Computed values

| Crystal | Symmetry | Method | Result |
|---|---|---|---|
| CdGeBi2 | No. 122 | r²SCAN+rVV10 | energy above hull (E_hull) 167 meV/atom; cohesive energy E_c 2.45 eV atom⁻¹; N(E_F) 0.07 per eV per atom; bare Sommerfeld coefficient 0.60 mJ/(mol K²); density ρ 7.32 g/cm³; formation energy with SOC 0.173 eV atom⁻¹ |
| Co4PdAl5 | No. 123 | r2SCAN meta-GGA | energy above hull (E_hull) 19 meV/atom; cohesive energy E_c 4.69 eV atom⁻¹; N(E_F) 0.29 per eV per atom; bare Sommerfeld coefficient 6.9 mJ/(mol K²); density ρ 6.61 g/cm³ |
| TiNi7 | P-6m2 | r2SCAN meta-GGA | energy above hull (E_hull) 87 meV/atom; cohesive energy E_c 4.80 eV atom⁻¹; N(E_F) 1.48 per eV per atom; bare Sommerfeld coefficient 27.84 mJ/(mol K²); density ρ 8.68 g/cm³ |
| La6PdGa2 | No. 189 | r2SCAN meta-GGA | energy above hull (E_hull) 25 meV/atom; cohesive energy E_c 4.21 eV atom⁻¹; N(E_F) 0.65 per eV per atom; bare Sommerfeld coefficient 13.86 mJ/(mol K²); density ρ 6.70 g/cm³ |
| Ba5Ge2Si | No. 140 | r2SCAN meta-GGA | energy above hull (E_hull) 50 meV/atom; cohesive energy E_c 3.39 eV atom⁻¹; N(E_F) 0.35 per eV per atom; bare Sommerfeld coefficient 6.56 mJ/(mol K²); density ρ 4.70 g/cm³ |
| NbCr | No. 221 | r2SCAN meta-GGA | energy above hull (E_hull) 169 meV/atom; cohesive energy E_c 4.79 eV atom⁻¹; N(E_F) 0.97 per eV per atom; bare Sommerfeld coefficient 4.56 mJ/(mol K²); density ρ 8.03 g/cm³ |
| Rb3Cu2VCl9 | No. 164 | r²SCAN+U+rVV10 | energy above hull (E_hull) 6 meV/atom; N(E_F) 0.16 per eV per atom; bare Sommerfeld coefficient 5.9 mJ/(mol K²); density ρ 3.57 g/cm³ |
| La2RhGa2 | No. 12 | r2SCAN meta-GGA | energy above hull (E_hull) 51 meV/atom; cohesive energy E_c 4.57 eV atom⁻¹; N(E_F) 0.73 per eV per atom; bare Sommerfeld coefficient 8.60 mJ/(mol K²); density ρ 6.98 g/cm³ |
| PdAgAu4 | P-1 | r2SCAN meta-GGA | energy above hull (E_hull) 17 meV/atom; cohesive energy E_c 3.52 eV atom⁻¹; N(E_F) 0.28 per eV per atom; bare Sommerfeld coefficient 3.96 mJ/(mol K²); density ρ 16.27 g/cm³; formation energy with SOC -0.076 eV atom⁻¹ |
| Mn2RhN | No. 166 | r2SCAN meta-GGA | energy above hull (E_hull) 44 meV/atom; cohesive energy E_c 4.63 eV atom⁻¹; N(E_F) 0.51 per eV per atom; bare Sommerfeld coefficient 4.76 mJ/(mol K²); density ρ 8.13 g/cm³ |
| Hf6FeSi2 | P-62m | r2SCAN meta-GGA | energy above hull (E_hull) 109 meV/atom; cohesive energy E_c 6.26 eV atom⁻¹; N(E_F) 0.76 per eV per atom; bare Sommerfeld coefficient 16.02 mJ/(mol K²); density ρ 11.7 g/cm³; formation energy with SOC -0.466 eV atom⁻¹ |
| RhPt3Ga | No. 63 | r2SCAN meta-GGA | energy above hull (E_hull) 57 meV/atom; cohesive energy E_c 5.39 eV atom⁻¹; N(E_F) 0.80 per eV per atom; bare Sommerfeld coefficient 9.50 mJ/(mol K²); density ρ 17.1 g/cm³; formation energy with SOC -0.311 eV atom⁻¹ |